DFT results

- YZnNiPb2 intermetallic [#119]: HSE06 unit cell volume 221.6 Å³, number of atoms in the cell 10
- vanadium cobalt silicide (VCo3Si4) [#146]: SevenNet-l3i5 (machine-learned potential) unit cell volume (hexagonal axes) 279.9 Å³, number of atoms in the cell 24, volume per atom 11.66 Å³
- KTa2W2N5 [P-6m2]: PBEsol unit cell volume 110.7 Å³, number of atoms in the cell 10, volume per atom 11.07 Å³
- CsTlPdBr4 [Pmmm]: r²SCAN+rVV10 unit cell volume 259.3 Å³, number of atoms in the cell 7, volume per atom 37.04 Å³
- IrCu4Ag intermetallic [#156]: MACE-MPA-0 (machine-learned potential) unit cell volume (Z = 1) 81.63 Å³, volume per atom 13.60 Å³
- thallium indium gallium fluoride (TlInGa2F8) [#164]: r²SCAN unit cell volume (Z = 1) 266.3 Å³
- La8Ir4In intermetallic [#12]: r²SCAN unit cell volume 806.5 Å³, number of formula units Z 2, volume per atom 31.02 Å³
- lead mercury tin selenide (PbHgSn2Se4) [#12]: r²SCAN unit cell volume 432.5 Å³, number of atoms in the cell 16, volume per atom 27.03 Å³
- InBaGeH [#156]: LDA unit cell volume 88.46 Å³, number of atoms in the cell 4, volume per atom 22.12 Å³
- CdZnTe2 [P3m1]: PBEsol unit cell volume 124.0 Å³, number of atoms in the cell 4, volume per atom 31.00 Å³
- ZnSiS3 [#9]: MACE-MPA-0 (machine-learned potential) unit cell volume 432.4 Å³, number of atoms in the cell 20, volume per atom 21.62 Å³
- Ni2AgAl intermetallic [#69]: SevenNet-0 (machine-learned potential) unit cell volume (Z = 4) 209.5 Å³
- 1T-TiTe2 [P-3m1]: r²SCAN unit cell volume 86.49 Å³, number of formula units Z 1
- CdZrO3 (cadmium zirconate) [#161]: SevenNet-0+D3(BJ) (machine-learned potential) unit cell volume (hexagonal axes, 30 atoms) 398.7 Å³, volume per atom 13.29 Å³
- Sc4PtCu2Al intermetallic [#166]: PET-MAD-S 1.6 (machine-learned potential) unit cell volume (hexagonal axes) 427.9 Å³, number of atoms in the cell 24, volume per atom 17.83 Å³
- Heusler MnCo2Sb [Fm-3m]: MACE-MPA-0 (machine-learned potential) unit cell volume (Z = 4) 215.3 Å³